Computed values

AgCu2PS4 [#31], substitutional nickel on the copper site | the study of a defect (r2SCAN, along one configuration coordinate) | room-temperature width of the acceptor's emission band: 0.26 eV | defect's Huang-Rhys factor: 5.8